Computed values

Pt3CuAg5 (space group Imm2) / r²SCAN+rVV10 / unit cell volume 282.1 Å³ / number of formula units Z 2
orthorhombic YNiTl (space group No. 62) / r2SCAN / unit cell volume 246.6 Å³ / number of atoms in the cell 12
rhombohedral Rb2InBiI6 (space group No. 146) / HSE06 / unit cell volume (hexagonal axes) 1492 Å³ / number of atoms in the cell 30
rhombohedral BaNi2(PO4)2 (space group No. 148) / r2SCAN / unit cell volume (hexagonal axes) 466.4 Å³ / number of formula units Z 3
trigonal CsAu3S2 (space group No. 164) / r²SCAN+rVV10 / unit cell volume 166.9 Å³ / number of formula units Z 1 / volume per atom 27.81 Å³
tetragonal CsRbPb2I6 (space group No. 123) / PBEsol / unit cell volume 489.5 Å³ / number of atoms in the cell 10 / volume per atom 48.95 Å³
rhombohedral YNi4PSe4 (space group No. 146) / r²SCAN+rVV10 / unit cell volume (hexagonal axes, 240 atoms) 4574 Å³
tetragonal W2CoSn (space group No. 139) / r2SCAN / unit cell volume (16 atoms) 270.9 Å³
triclinic ZrTiS4 (space group No. 2) / SCAN+rVV10 / unit cell volume 227.2 Å³ / number of formula units Z 2
orthorhombic Na2SiO3 (space group No. 36) / MACE-MPA-0 (machine-learned potential) / unit cell volume (Z = 4) 320.5 Å³
tetragonal TaNbO5 (space group No. 107) / PBE / unit cell volume 267.6 Å³ / number of atoms in the cell 14 / volume per atom 19.12 Å³
trigonal SbGa3P4 (space group No. 156) / PET-MAD-S 1.6 (machine-learned potential) / unit cell volume 180.6 Å³ / number of formula units Z 1
monoclinic Si3Ge4 (space group No. 12) / PBEsol / unit cell volume (Z = 4) 606.3 Å³
triclinic C5H5N3O (space group No. 2) / HSE06+D3(BJ) / unit cell volume 268.4 Å³ / number of atoms in the cell 28
rhombohedral CaAu2Al (space group No. 166) / WC / unit cell volume (hexagonal axes, 12 atoms) 254.2 Å³
RbMnO4 (space group I41/a) / r2SCAN / unit cell volume 414.0 Å³ / number of atoms in the cell 24
InGaP2O8 (space group C2) / r2SCAN / unit cell volume 350.9 Å³ / number of formula units Z 2 / volume per atom 14.62 Å³
zinc-blende GaN / r2SCAN / unit cell volume (Z = 4) 91.36 Å³
LaScCu2O2Te2 (space group P4mm) / HSE06 / unit cell volume 150.2 Å³ / number of atoms in the cell 8
orthorhombic Sn3GeO8 (space group No. 71) / r²SCAN0 / unit cell volume 266.1 Å³ / number of formula units Z 2
tetragonal Mg5ZnO6 (space group No. 123) / rigid-ion Morse (force field) / unit cell volume (12 atoms) 113.4 Å³
NaMgSb (space group P4/nmm) / r2SCAN / unit cell volume 164.4 Å³ / number of atoms in the cell 6 / volume per atom 27.40 Å³
orthorhombic Mn2Pd7Cu2 (space group No. 44) / r2SCAN / unit cell volume 322.1 Å³ / number of formula units Z 2
hexagonal close-packed Nb / LAK / unit cell volume 39.66 Å³ / number of atoms in the cell 2